Q: What does r2SCAN give for NbVSb<sub>4</sub> in No. 8?
A: The unsigned on-site spin magnetic moment (V, w/ SOC) is 0.56 μ_B.